First-principles data

Task: estimate the mBEEF result for cubic ordered TaGe0.25Sn0.75 in No. 215.
Answer: volume 28 Å³/atom

Q: What does r2SCAN+U and HSE06 give for monoclinic GaV2O6 in No. 8 (remark: has imaginary modes)?
A: The electronic permittivity is 4.26, the refractive index is 2.06, the birefringence is 0.123, the reflectance below the gap is 0.121, the electronic polarisability is 13.9 Å³ per formula unit and the highest polar longitudinal frequency is 1071 cm-1.

Task: estimate the TASK result for orthorhombic BaCuScTe3 in No. 63.
Answer: computed excess of the least direct gap over the band gap in TASK 0.24 eV

Q: What does r2SCAN give for hexagonal UMo13P9 in No. 187?
A: The interband ε2 (0.5 eV) is 113, the interband ε2 (0.75 eV) is 66, the interband ε2 (1 eV) is 54, the interband ε2 (1.25 eV) is 43, the interband ε2 (1.5 eV) is 32 and the interband ε2 (2 eV) is 22.

Task: estimate the r2SCAN result for rhombohedral Eu2RhIr3 in No. 166.
Answer: volume 18 Å³/atom

Q: What does r2SCAN+rVV10 with HSE06 band edges give for a Sr monovacancy (V_Sr) in orthorhombic Sr3AlSb3 in No. 64 (Wyck. 8f, x/a = 0, y/b = 0.19, z/c = 0.15) (remark: further charges may be stable)?
A: The transition level above valence band (-1/-2) is 0.39 eV and the transition level below conduction band (-1/-2) is 0.63 eV.

Q: What does r2SCAN give for Gd3WO6(BO3) in P63?
A: The highest mode slope is 3.5 cm-1/GPa, the highest mode Gruneisen parameter is 0.35, the least Gruneisen parameter of modes from 50 cm-1 is -0.16 and the bulk modulus is 134 GPa.

Q: What does PET-OMat-S+D3(BJ) (machine-learned potential) give for W3S2Se2Te2 in P3m1 (at 0.5 GPa)?
A: The volume is 21 Å³/atom.

Q: What does DD-r2SCANH give for orthorhombic KRbLi2I4 in No. 38?
A: The computed band gap is 6.3 eV.

Task: estimate the r2SCAN result for monoclinic Na5ReO6 in No. 12.
Answer: shear modulus 45.4 GPa, Young's modulus 110 GPa, Poisson ratio 0.22, density 4.65 g/cm³, hydrostatic bulk modulus 64.7 GPa and universal anisotropy index 0.38

Task: estimate the r2SCAN+U result for trigonal BiCr(PO4)2 in No. 164.
Answer: field gradient Vzz (Bi) -25.5 ×10²¹ V/m², field gradient's asymmetry (Bi) 0.00, quadrupole coupling size (Bi) 260 MHz, highest NQR line (Bi) 43.4 MHz, field gradient Vzz (Cr) -0.87 ×10²¹ V/m² and field gradient's asymmetry (Cr) 0.02

Task: estimate the r2SCAN+rVV10 with HSE06 band edges result for Co on the Ca site (Co_Ca) in orthorhombic Ba2CaBi2 in No. 36 (Δμ at the growth limit of lowest defect ΔH_f).
Answer: formation energy with Fermi level at valence band top (charge +3) 2.57 eV, formation energy with Fermi level at valence band top (charge +2) 2.21 eV, formation energy with Fermi level at valence band top (charge +1) 2.15 eV, formation energy with Fermi level at valence band top (charge 0) 2.23 eV and formation energy with Fermi level at valence band top (charge -1) 3.04 eV

Task: estimate the HSE06 result for Sb on the Ge site (Sb_Ge) in monoclinic ZnInGeAs3 in No. 8.
Answer: transition level above valence band (+1/0) 0.30 eV and transition level below conduction band (+1/0) 0.00 eV

Q: What does r2SCAN with HSE06 band edges give for the O self-interstitial (O_i) in cubic CaIn2O4 in No. 227 (Δμ at the growth limit of lowest defect ΔH_f)?
A: The formation energy with Fermi level at valence band top (charge +1) is 1.22 eV, the formation energy with Fermi level at valence band top (charge 0) is 2.11 eV, the formation energy with Fermi level at valence band top (charge -1) is 4.93 eV and the formation energy with Fermi level at valence band top (charge -2) is 7.87 eV.

Q: What does r2SCAN+rVV10 give for tetragonal CsCl2 in No. 139?
A: The mean electron effective mass is 3.10 m_e.

Q: What does r2SCAN+rVV10 give for a-Si0.79B0.13Al0.08O1.895 (remark: a learned potential made the glass)?
A: The density is 2.217 g/cm³, the Young's modulus is 61.788 GPa, the mean coordination of the cations is 3.875, the mean bond length is 1.603 Å and the formation energy is -2.931 eV/atom.